Computed values

crystal & symmetry & functional & result \\
\hline
InGa₂Te₃ & C2/m, #12 & optPBE-vdW & unit cell volume (Z = 4) 818.3 Å³; volume per atom 34.10 Å³ \\
YSc2TlN & P4/mmm & r²SCAN & unit cell volume (5 atoms) 96.10 Å³ \\
BaAg₂SiTe₄ & I4̄2m, #121 & r²SCAN+rVV10 & unit cell volume 503.8 Å³; number of atoms in the cell 16 \\
Ti₂TaBi & P4/mmm, #123 & r²SCAN & unit cell volume (4 atoms) 75.36 Å³; volume per atom 18.84 Å³ \\
La₂Rh₃CuAs₄ & P4̄m2, #115 & r²SCAN & unit cell volume 186.5 Å³; number of formula units Z 1; volume per atom 18.65 Å³ \\
GaC & P6₃/mmc, #194 & rev-vdW-DF2 & unit cell volume (Z = 2) 51.36 Å³ \\
Rb₂In₃Sb₃Te & Cm, #8 & r²SCAN+rVV10 & unit cell volume (Z = 4) 1343 Å³; volume per atom 37.31 Å³ \\
BaPtF & R3̄m, #166 & PET-MAD-S 1.6 (machine-learned potential) & unit cell volume (hexagonal axes, 18 atoms) 417.2 Å³ \\